{"compound": "Sr2NbO4", "space_group": "I4/mmm, No. 139", "method": "DFT-PBEsol", "lowest optical phonon at the zone centre (negative if imaginary) [cm⁻¹]": 88.01}
{"compound": "ordered Mo2In0.5Al0.5C", "space_group": "P-6m2, No. 187", "method": "DFT-r2SCAN", "shear modulus [GPa]": 108, "Young's modulus [GPa]": 272, "Poisson ratio": 0.27, "density [g/cm³]": 8.22, "hydrostatic bulk modulus [GPa]": 193, "universal anisotropy index": 0.09}
{"compound": "lutetium orthovanadate", "space_group": "Cmcm, No. 63", "method": "PBEsol+U", "remark": "doubtful: it includes the strain energy of another functional's geometry", "energy relative to the I41/amd structure [meV/atom]": 79.20}
{"compound": "L12 MnPt3", "space_group": "Pm-3m", "system": "(111) surface", "method": "DFT-r2SCAN", "remark": "on (111), next to Pt", "energy of H2's fragments side by side in r2SCAN [eV]": -1.07}
{"compound": "half-Heusler ThRhSb", "system": "holes in the valence band", "method": "r²SCAN with spin–orbit coupling", "remark": "The undoped crystal's own electrons and holes change the coefficient by 10 μV/K or more up to 10¹⁹ per cm³ at 900 K, and the second set's often at heavier doping and lower temperature too. Those values hang on the gap, and on giving electrons and holes the same relaxation time. HSE06 gives these bands a gap of 1.15 eV", "highest power factor over relaxation time (300 K) [×10¹⁰ W/(m K² s)]": 31, "highest power factor over relaxation time (600 K) [×10¹⁰ W/(m K² s)]": 93, "highest power factor over relaxation time (900 K) [×10¹⁰ W/(m K² s)]": 140}
{"compound": "Cd5Zn(OH)S5Cl", "space_group": "P2_1/m, No. 11", "method": "HSE06+D3", "volume [Å³/atom]": 21.5}
{"compound": "KLuTe2", "space_group": "P63/mmc", "method": "r²SCAN+rVV10 shifted to the HSE06 gap", "computed onset above band gap [eV]": 1.02, "onset of direct absorption at 10 per μm [eV]": 3.19, "direct absorption at 589 nm [per μm]": 0.00, "efficiency of an ideal solar cell 0.5 μm thick by direct absorption [%]": 2.6}
{"compound": "lithium borocarbide", "space_group": "P6_3/mmc, No. 194", "method": "HSE06+D3", "volume [Å³/atom]": 7.2}